With r2SCAN meta-GGA, we obtain for CaMg₁₄ZnO₁₆ [No. 47] an electron mass (along b) of 0.36 m_e, an electron mass (along a) of 0.38 m_e and an electron mass (along c) of 0.38 m_e. With r²SCAN+U+rVV10, we obtain for HgNiCl₅ [No. 15] an electron mass (along b) of 1.6 m_e, an electron mass (along [10−1]) of 2.0 m_e and an electron mass (at 2° from [101]) of 8.0 m_e. Calculations on LaYIn2Se4 [P2/m] with r²SCAN+rVV10 yield an electron mass (at 2° from a) of 0.43 m_e, an electron mass (along b) of 0.77 m_e and an electron mass (at 2° from the normal to the ab plane) of 2.8 m_e. Calculations on RhAsCl₂ [No. 156] with r²SCAN+rVV10 yield an electron mass (in the ab plane) of 0.60 m_e and an electron mass (along c) of 0.85 m_e. Calculations on Bi₂(SeO₄)(TeO₃)₂ [No. 15] with r2SCAN meta-GGA yield an electron mass (at 14° from [10−1]) of 0.98 m_e, an electron mass (along b) of 2.8 m_e and an electron mass (at 24° from [101]) of 3.1 m_e. With r²SCAN+rVV10, we obtain for Ba₄SnSb₄ [No. 137] an electron mass (in the ab plane) of 0.46 m_e and an electron mass (along c) of 1.8 m_e. Calculations on MoSe₂Cl₁₂ [No. 43] with r²SCAN+U+rVV10 yield an electron mass (along c) of 15 m_e, an electron mass (along a) of 16 m_e and an electron mass (along b) of 46 m_e. With r2SCAN meta-GGA, we obtain for LiAcZr₂N₄ [No. 63] an electron mass (along a) of 0.23 m_e, an electron mass (along b) of 0.47 m_e and an electron mass (along c) of 0.63 m_e. Calculations on PuBrCl₂ [No. 9] with r²SCAN+rVV10 yield an electron mass (at 9° from c) of 5.2 m_e, an electron mass (along b) of 14 m_e and an electron mass (at 9° from the normal to the bc plane) of 27 m_e. Calculations on Tl₃YSb₂S₆ [No. 12] with r²SCAN+rVV10 yield an electron mass (along [10−1]) of 0.14 m_e, an electron mass (at 7° from [101]) of 0.35 m_e and an electron mass (along b) of 0.37 m_e. Calculations on BiGaRh₂S₆ [No. 11] with r2SCAN meta-GGA yield an electron mass (along b) of 0.52 m_e, an electron mass (at 3° from [101]) of 0.74 m_e and an electron mass (at 9° from [10−1]) of 8.4 m_e. With r2SCAN meta-GGA, we obtain for PmCuOS [No. 129] an electron mass (in the ab plane) of 0.35 m_e and an electron mass (along c) of 0.58 m_e. Calculations on NaCl₂F₈ [No. 15] with r2SCAN meta-GGA yield an electron mass (at 2° from [101]) of 12 m_e and an electron mass (at 21° from [10−1]) of 40 m_e. Calculations on C₆H₈BaO₁₀S₂ [No. 2] with r²SCAN+rVV10 yield an electron mass (at 13° from c) of 15 m_e and an electron mass (at 14° from the normal to the bc plane) of 23 m_e. Calculations on Ca₃AgHf₃F₂₀ [No. 176] with r2SCAN meta-GGA yield an electron mass (along c) of 0.37 m_e. Calculations on InAl₂P₃ [No. 9] with r2SCAN meta-GGA yield an electron mass (along b) of 0.28 m_e, an electron mass (at 33° from the normal to the bc plane) of 0.32 m_e and an electron mass (at 33° from c) of 0.65 m_e. Calculations on C₁₀H₁₄N₈NiO₂ [No. 12] with r²SCAN+rVV10 yield an electron mass (along b) of 1.2 m_e and an electron mass (along a) of 10 m_e. With r²SCAN+U, we obtain for Ba₂MnF₆ [No. 139] an electron mass (in the ab plane) of 0.60 m_e and an electron mass (along c) of 0.63 m_e. Calculations on PbMn₂SnO₈ [No. 65] with r²SCAN+U yield an electron mass (along a) of 0.29 m_e, an electron mass (along b) of 0.44 m_e and an electron mass (along c) of 0.56 m_e. Calculations on Au₂InSbSe₄ [No. 1] with r²SCAN+rVV10 yield an electron mass (at 21° from [10−1]) of 0.27 m_e, an electron mass (at 16° from [101]) of 0.40 m_e and an electron mass (at 20° from the normal to the ac plane) of 1.1 m_e. With r²SCAN+rVV10, we obtain for Ag2MoO2F4 [C2/m] an electron mass (along b) of 2.4 m_e, an electron mass (at 26° from [10−1]) of 20 m_e and an electron mass (at 13° from [101]) of 25 m_e. Calculations on BaSrY₄Cu₂O₁₀ [No. 26] with r2SCAN meta-GGA yield an electron mass (along a) of 10 m_e and an electron mass (along c) of 18 m_e. With r²SCAN+rVV10, we obtain for TiP₂S₈ [No. 118] an electron mass (in the ab plane) of 12 m_e and an electron mass (along c) of 1.2 m_e. With r2SCAN meta-GGA, we obtain for ScVIr2Sb2 [Pmn21] an electron mass (along a) of 0.86 m_e, an electron mass (along c) of 0.88 m_e and an electron mass (along b) of 3.3 m_e. With r²SCAN+rVV10, we obtain for TlScSeS [R3m] an electron mass (in the ab plane) of 0.54 m_e and an electron mass (along c) of 0.46 m_e. Calculations on CaCr4(PO4)4 [P1] with r²SCAN+U yield an electron mass (along a) of 1.6 m_e. With r²SCAN+rVV10, we obtain for K₂HgSnSe₄ [No. 121] an electron mass (in the ab plane) of 0.70 m_e and an electron mass (along c) of 0.22 m_e. With r2SCAN meta-GGA, we obtain for RbFeTiS₃ [No. 63] an electron mass (along a) of 0.67 m_e, an electron mass (along c) of 3.5 m_e and an electron mass (along b) of 9.5 m_e. With r2SCAN meta-GGA, we obtain for CaCrIrO₆ [No. 163] an electron mass (in the ab plane) of 2.5 m_e and an electron mass (along c) of 8.8 m_e. Calculations on K3Al2As3 [P21/m] with r²SCAN+rVV10 yield an electron mass (along b) of 0.27 m_e, an electron mass (normal to the ab plane) of 0.34 m_e and an electron mass (along a) of 0.76 m_e. Calculations on CsLi₃Cl₄ [No. 63] with r2SCAN meta-GGA yield an electron mass (along a) of 0.48 m_e, an electron mass (along c) of 0.51 m_e and an electron mass (along b) of 0.63 m_e. With r²SCAN+rVV10, we obtain for Rb₈As₂Se [No. 71] an electron mass (along a) of 0.20 m_e, an electron mass (along c) of 0.22 m_e and an electron mass (along b) of 0.23 m_e.